First-principles data

hexagonal Al3PdTi2 (#194) by DFT-r2SCAN → hull distance 0.0 meV atom⁻¹, cohesive energy (E_coh) 4.67 eV atom⁻¹, D(E_F) 0.52 per eV per atom, bare Sommerfeld coefficient 7.32 mJ/(mol K²), density ρ 4.98 g cm⁻³
monoclinic IrFe3P8 (#10) by DFT-r2SCAN → hull distance 62 meV atom⁻¹, cohesive energy (E_coh) 4.50 eV atom⁻¹, D(E_F) 0.14 per eV per atom, bare Sommerfeld coefficient 4.0 mJ/(mol K²), density ρ 6.34 g cm⁻³, formation energy per atom including spin-orbit coupling -0.476 eV atom⁻¹
PaSbO5 (C2/c) by r2SCAN, harmonic, at constant volume → harmonic heat capacity C_V at 298 K (r2SCAN) 134.4 J/(mol K)
cubic Mg5Ca (#216) by DFT-r2SCAN → hull distance 43 meV atom⁻¹, cohesive energy (E_coh) 1.80 eV atom⁻¹, D(E_F) 0.41 per eV per atom, bare Sommerfeld coefficient 5.82 mJ/(mol K²), density ρ 1.74 g cm⁻³
CaMg3Te4 (Pm-3m) by DFT-PBEsol → directionally averaged linear coefficient of thermal expansion (CTE) at 300 K 19.90 ×10⁻⁶ K⁻¹, Grüneisen parameter at 300 K 1.911, molar heat capacity at constant pressure and 300 K 199.20 J/(mol K), standard entropy at 298.15 K 329.44 J/(mol K)
Heusler LiNi2Ge (Fm-3m) by DFT-r2SCAN → hull distance 6 meV atom⁻¹, cohesive energy (E_coh) 4.01 eV atom⁻¹, D(E_F) 0.59 per eV per atom, bare Sommerfeld coefficient 5.56 mJ/(mol K²), density ρ 7.38 g cm⁻³
trigonal Sn2In3Ni4Sb (#156), ε_biax = -2.4% in the (0001) plane by PBEsol+DMFT → Sommerfeld constant 9.08 mJ/(mol K²)
trigonal In3Cu8Mg (#156) by DFT-r2SCAN → hull distance 7 meV atom⁻¹, cohesive energy (E_coh) 3.41 eV atom⁻¹, D(E_F) 0.24 per eV per atom, bare Sommerfeld coefficient 6.8 mJ/(mol K²), density ρ 8.43 g cm⁻³
hexagonal GaCu2Mg3Y3 (#189) by DFT-r2SCAN → hull distance 61 meV atom⁻¹, cohesive energy (E_coh) 3.41 eV atom⁻¹, D(E_F) 0.68 per eV per atom, bare Sommerfeld coefficient 14.31 mJ/(mol K²), density ρ 4.52 g cm⁻³
monoclinic Hf2MnTl2Se6 (#12) by r2SCAN+rVV10 → heat capacity at constant volume (50 K) 132 J/(mol K), heat capacity at constant volume (100 K) 214 J/(mol K), heat capacity at constant volume (200 K) 256 J/(mol K), heat capacity at constant volume (298 K) 266 J/(mol K), heat capacity at constant volume (600 K) 272 J/(mol K), heat capacity at constant volume (1000 K) 274 J/(mol K)
amorphous Si92H8 at 2.391 g/cm³ by r2SCAN+rVV10 (remark: a learned potential made the glass) → phonon entropy at 300 K 2.33 k_B per atom, vibrational zero-point energy 71.4 meV atom⁻¹
β-Y2NCl3 by DFT-r2SCAN → heat capacity at constant volume (50 K) 30.0 J/(mol K), heat capacity at constant volume (100 K) 78.0 J/(mol K), heat capacity at constant volume (200 K) 118.2 J/(mol K), heat capacity at constant volume (298 K) 133.2 J/(mol K), heat capacity at constant volume (600 K) 145.2 J/(mol K), heat capacity at constant volume (1000 K) 148.2 J/(mol K)
cubic Ti3MgN (#221), keeping the MgZr3N lattice by PBEsol+DMFT → Sommerfeld constant 14.805 mJ/(mol K²)
rhombohedral GaPdMg6Ba2 (#166) by DFT-r2SCAN → hull distance 44 meV atom⁻¹, cohesive energy (E_coh) 2.39 eV atom⁻¹, D(E_F) 0.44 per eV per atom, bare Sommerfeld coefficient 10.3 mJ/(mol K²), density ρ 3.51 g cm⁻³
rhombohedral RhErSr3O6 (#167) by DFT-r2SCAN → 50 K vibrational entropy 16 J/(mol K), 100 K vibrational entropy 66 J/(mol K), 200 K vibrational entropy 169 J/(mol K), 298 K vibrational entropy 253 J/(mol K), 600 K vibrational entropy 426 J/(mol K), 1000 K vibrational entropy 562 J/(mol K)
monoclinic InIrMg3 (#11) by DFT-r2SCAN → hull distance 37 meV atom⁻¹, cohesive energy (E_coh) 3.22 eV atom⁻¹, D(E_F) 0.37 per eV per atom, bare Sommerfeld coefficient 4.40 mJ/(mol K²), density ρ 6.87 g cm⁻³, formation energy per atom including spin-orbit coupling -0.278 eV atom⁻¹
monoclinic PdMg2Si2 (#12) by DFT-r2SCAN → hull distance 21 meV atom⁻¹, cohesive energy (E_coh) 3.75 eV atom⁻¹, D(E_F) 0.25 per eV per atom, bare Sommerfeld coefficient 2.90 mJ/(mol K²), density ρ 4.10 g cm⁻³
orthorhombic Sn8AuLa4 (#25) by DFT-r2SCAN → hull distance 24 meV atom⁻¹, cohesive energy (E_coh) 4.19 eV atom⁻¹, D(E_F) 0.34 per eV per atom, bare Sommerfeld coefficient 10.5 mJ/(mol K²), density ρ 7.48 g cm⁻³, formation energy per atom including spin-orbit coupling -0.715 eV atom⁻¹
Y2RhIr3Si4 (P-4m2) by DFT-r2SCAN → hull distance 0.0 meV atom⁻¹, cohesive energy (E_coh) 6.56 eV atom⁻¹, D(E_F) 0.37 per eV per atom, bare Sommerfeld coefficient 8.7 mJ/(mol K²), density ρ 9.85 g cm⁻³, formation energy per atom including spin-orbit coupling -1.170 eV atom⁻¹
tetragonal SnAg2MgS4 (#82) by PET-OMAD-S (machine-learned potential) → lowest q = 0 optical phonon frequency ν_opt (minus sign if imaginary) 38.65 cm⁻¹, directionally averaged linear coefficient of thermal expansion (CTE) at 300 K 5.392 ×10⁻⁶ K⁻¹, Grüneisen parameter at 300 K 0.565, molar heat capacity at constant pressure and 300 K 183.36 J/(mol K), standard entropy at 298.15 K 280.80 J/(mol K)
hexagonal Sn3Ti5 (#193) by r2SCAN+DMFT at 600 K with a fixed double counting → magnetic-ion contribution to the states at the poorer edge of the DMFT gap (0 if there is no gap or a wide band sets it) 0.00 %, electronic heat capacity coefficient by DMFT 19.76 mJ/(mol K²)
orthorhombic Fe3MnN4 (#38) by PBEsol+DMFT → Sommerfeld constant 29.832 mJ/(mol K²)
Ta2Nb5W5 (C2/m) by DFT-r2SCAN → hull distance 33 meV atom⁻¹, cohesive energy (E_coh) 7.36 eV atom⁻¹, D(E_F) 0.81 per eV per atom, bare Sommerfeld coefficient 23.0 mJ/(mol K²), density ρ 14.2 g cm⁻³, formation energy per atom including spin-orbit coupling -0.028 eV atom⁻¹
Zr2FeSi3 (P63/mmc) by PBEsol+DMFT → Sommerfeld constant 11.820 mJ/(mol K²)
Lu4C7 (P21/c) by DFT-r2SCAN → hull distance 0.0 meV atom⁻¹, cohesive energy (E_coh) 6.87 eV atom⁻¹, D(E_F) 0.02 per eV per atom, bare Sommerfeld coefficient 0.6 mJ/(mol K²), density ρ 8.91 g cm⁻³
monoclinic GaPt3Si2 (#11) by DFT-r2SCAN → hull distance 106 meV atom⁻¹, cohesive energy (E_coh) 5.51 eV atom⁻¹, D(E_F) 0.22 per eV per atom, bare Sommerfeld coefficient 3.12 mJ/(mol K²), density ρ 12.84 g cm⁻³, formation energy per atom including spin-orbit coupling -0.608 eV atom⁻¹
W4IrRhAl6 (P-3m1) by PBEsol+DMFT → Sommerfeld constant 15.40 mJ/(mol K²)
Ca2PtGa (P21/m) by DFT-r2SCAN → hull distance 49 meV atom⁻¹, cohesive energy (E_coh) 3.97 eV atom⁻¹, D(E_F) 0.60 per eV per atom, bare Sommerfeld coefficient 5.68 mJ/(mol K²), density ρ 5.75 g cm⁻³, formation energy per atom including spin-orbit coupling -0.776 eV atom⁻¹
hexagonal Ta2C (#186) by r2SCAN, harmonic → ratio of upper to lower edge energy of the lowest-energy phonon gap with the r2SCAN meta-GGA (taken as 1 if gapless) 2.71, r2SCAN zero-point vibrational energy 59.1 meV atom⁻¹, r2SCAN vibrational entropy at 298 K 72.9 J/(mol K); vs experiment: Ta2C (α, hexagonal, P-3m1): standard entropy 81.6 J/(mol K) (298 K)
monoclinic ZnPt2 (#12) by DFT-r2SCAN → hull distance 17 meV atom⁻¹, cohesive energy (E_coh) 4.71 eV atom⁻¹, D(E_F) 0.52 per eV per atom, bare Sommerfeld coefficient 3.69 mJ/(mol K²), density ρ 17.21 g cm⁻³, formation energy per atom including spin-orbit coupling -0.411 eV atom⁻¹
Ca3Sb2 (P-3m1) by r2SCAN+rVV10 → 50 K vibrational entropy 29.0 J/(mol K), 100 K vibrational entropy 79.0 J/(mol K), 200 K vibrational entropy 151.5 J/(mol K), 298 K vibrational entropy 198.5 J/(mol K), 600 K vibrational entropy 284.0 J/(mol K), 1000 K vibrational entropy 347.5 J/(mol K); vs experiment: Ca3Sb2 (phase not stated): standard entropy 157.4 J/(mol K) (298 K)
CoNi4Al5 (P3m1), at 2 GPa by PBEsol+DMFT → Sommerfeld constant 22.58 mJ/(mol K²)